Al2 As5 In6 N3 in R3m | PET-OMat-S (machine-learned potential) | unit cell volume (hexagonal axes) 1082 Å³ | number of formula units Z 3 | volume per atom 22.54 Å³
C8 F12 Pt1 S4 in P2_1/c | r2SCAN+rVV10 | unit cell volume 701.5 Å³ | number of atoms in the cell 50
Cu2 Li1 S3 Se1 V1 in Cm | AM05 | unit cell volume (Z = 2) 349.2 Å³ | volume per atom 21.82 Å³
Br2 Pt4 S3 in I-4m2 | HSE06+D3 | unit cell volume 364.7 Å³ | number of formula units Z 2 | volume per atom 20.26 Å³
Au1 La3 Zn2 in P4/mmm | r2SCAN | unit cell volume (Z = 1) 159.4 Å³
Hg5O4Cl2 in P-1 | r2SCAN+D4 | unit cell volume (11 atoms) 214.4 Å³ | volume per atom 19.49 Å³
Ag1 F1 Sr1 Te1 in P4/nmm | r2SCAN+rVV10 | unit cell volume 178.2 Å³ | number of atoms in the cell 8
La4 Mn1 O1 S6 in P6_3mc | PBE (remark: not the ground state) | unit cell volume 538.6 Å³ | number of formula units Z 2
TaNb2N3 in Imm2 | SevenNet-l3i5+D3(BJ) (machine-learned potential) | unit cell volume (24 atoms) 257.7 Å³
PtCu3 in Pm-3m | PBE | unit cell volume (4 atoms) 52.12 Å³
Cu3AlS4 in I-42m | HISS | unit cell volume (Z = 2) 286.9 Å³
TiMoSi in Ima2 | HSE06 | unit cell volume (12 atoms) 175.5 Å³
Hg2 Mg4 S3 Te3 in P1 | PBEsol+D3 | unit cell volume 327.4 Å³ | number of atoms in the cell 12 | volume per atom 27.28 Å³
Cl1 Ni3 P1 Sb2 in C2 | PBEsol | unit cell volume 462.9 Å³ | number of formula units Z 4
As4 I1 K1 O6 in P6/mmm | LDA | unit cell volume 208.1 Å³ | number of formula units Z 1 | volume per atom 17.34 Å³
Ca2PbSnO6 in I4/m | PBE | unit cell volume (20 atoms) 281.5 Å³
H2 Na1 S3 in P1 | r2SCAN+rVV10 | unit cell volume 230.6 Å³ | number of formula units Z 2
Ga3 Ni2 Y1 in P6/mmm | r2SCAN | unit cell volume 92.16 Å³ | number of atoms in the cell 6
HgTlBiSnBr4 in Cm | r2SCAN | unit cell volume 594.6 Å³ | number of formula units Z 2 | volume per atom 37.16 Å³
BiSbO4 in Cmc21 | MACE-MPA-0+D3(BJ) (machine-learned potential) | unit cell volume (Z = 4) 322.2 Å³
Ba1 In4 Ir1 Rh2 in R-3m | HSE06 | unit cell volume (hexagonal axes, Z = 3) 542.0 Å³
Ge2O in P-3m1 | HISS | unit cell volume (3 atoms) 43.61 Å³
NaLi2AcP2 in P-3m1 | PBEsol | unit cell volume 118.5 Å³ | number of formula units Z 1
C14H8S2 in P2_1/c | r2SCAN+D3(BJ) (remark: doubtful: the cell isn't fully relaxed) | unit cell volume 1036 Å³ | number of atoms in the cell 96